HfNi2Si2 (space group I4/mmm), pressurized to 5 GPa by PBEsol+DMFT → γ 5.660 mJ/(mol K²)